Simulation summary

Ag4SnSb [P4mm] was studied in DFT-LDA, where its conventional cell volume equals 116.4 Å³ and its number of atoms in the cell equals 6.
Within DFT (r2SCAN), GeZr2TiO8 [Cmm2] is found to have a conventional cell volume (Z = 2) of 271.8 Å³.
Zn6Se5O [Pm] was studied in DFT (r2SCAN), where its conventional cell volume (12 atoms) equals 247.9 Å³ and its volume per atom equals 20.66 Å³.
TlCoSbF6 [P3] was studied in r2SCAN+U, where its conventional cell volume (Z = 1) equals 154.7 Å³.
Within MACE-MPA-0 (machine-learned potential), Sc2GaN3 [P-3m1] is found to have a conventional cell volume (Z = 1) of 65.15 Å³.
Within AM05, rock-salt LiCl [Fm-3m] is found to have a conventional cell volume of 134.3 Å³ and a number of atoms in the cell of 8.
Lu2O2(SO4) [C2/c] was studied in DFT (r2SCAN), where its conventional cell volume (36 atoms) equals 403.6 Å³.
Within r2SCAN+rVV10, Ra3Ba5Pb4 [Pm] is found to have a conventional cell volume of 547.9 Å³, a number of formula units Z of 1 and a volume per atom of 45.66 Å³.
K2MnPdCl6 [P2_1/m] was studied in r2SCAN+U, where its conventional cell volume (20 atoms) equals 485.8 Å³.
ZrPtSe4 [P-3m1] was studied in GFN1-xTB (tight binding) (remark: doubtful: it relaxed to a cell whose proportions differ from the given one's by over 8%), where its conventional cell volume (6 atoms) equals 126.7 Å³ and its volume per atom equals 21.11 Å³.
Within DFT (r2SCAN), ordered Ba0.5Sr0.5CuAs [P-3m1] is found to have a conventional cell volume of 142.0 Å³, a number of atoms in the cell of 6 and a volume per atom of 23.67 Å³.
Within DFT (r2SCAN), Ca2GdSiBr3 [P4/mmm] is found to have a conventional cell volume of 206.8 Å³ and a number of atoms in the cell of 7.
Within PBE+D3, Li2In2SiS6 [Cc] is found to have a conventional cell volume (44 atoms) of 936.8 Å³.
MnFeCo3Ni3 [P4mm] was studied in DFT (PBEsol), where its conventional cell volume equals 84.50 Å³ and its number of atoms in the cell equals 8.
Within vdW-DF2, HfVCS [P-6m2] is found to have a conventional cell volume of 112.9 Å³, a number of atoms in the cell of 8 and a volume per atom of 14.12 Å³.
Mg9V7O16 [C2/m] was studied in r2SCAN+U, where its conventional cell volume equals 616.3 Å³, its number of atoms in the cell equals 64 and its volume per atom equals 9.630 Å³.